PBE predicts that EuCuBeSi2 (space group I-4m2) has a total magnetic moment per atom of 1.3 μ_B/atom.

HSE06 gives VAg3Te4 (space group P-43m) a calculated smallest direct gap of 1.39 eV.

In experiments on CdS (F-43m), the band gap is 2.4 eV (zincblende, 300 K, direct). PBE0 predicts that zinc-blende CdS (space group F-43m) has a calculated direct band gap of 2.879 eV.

LDA gives AlLiCs2Cl6 (space group Fm-3m) a 58.4 nm reflectivity calculated with time-dependent DFT of 13.5 %, a 30.4 nm reflectivity calculated with time-dependent DFT of 0.39 %, an inverse absorption coefficient α⁻¹ at 58.4 nm from time-dependent density functional theory of 10.0 nm, an inverse absorption coefficient α⁻¹ at 30.4 nm from time-dependent density functional theory of 182.0 nm and a ratio of the absorption depth at 30.4 nm to that at 58.4 nm of 18.1.